Calculated properties

* Ba2Pt6AlSi (No. 166): DFT-r2SCAN energy above the convex hull 61 meV per atom, cohesive energy 5.54 eV per atom, density of states at the Fermi energy 0.58 per eV per atom, Sommerfeld constant without mass enhancement 13.8 mJ/(mol K²), mass density 11.66 g/cm3, ΔHf (incl. SOC) -0.864 eV per atom
* Y8AsP4S3 (No. 166): DFT-r2SCAN energy above the convex hull 2 meV per atom, cohesive energy 5.72 eV per atom, density of states at the Fermi energy 0.28 per eV per atom, Sommerfeld constant without mass enhancement 10.6 mJ/(mol K²), mass density 4.64 g/cm3
* W2Pd3Pt (No. 25): DFT-r2SCAN energy above the convex hull 21 meV per atom, cohesive energy 5.78 eV per atom, density of states at the Fermi energy 0.54 per eV per atom, Sommerfeld constant without mass enhancement 7.62 mJ/(mol K²), mass density 16.37 g/cm3, ΔHf (incl. SOC) -0.115 eV per atom
* Ba2CaGa3Sn4 (P-4m2): DFT-r2SCAN energy above the convex hull 136 meV per atom, cohesive energy 3.25 eV per atom, density of states at the Fermi energy 0.47 per eV per atom, Sommerfeld constant without mass enhancement 11.0 mJ/(mol K²), mass density 5.64 g/cm3, ΔHf (incl. SOC) -0.483 eV per atom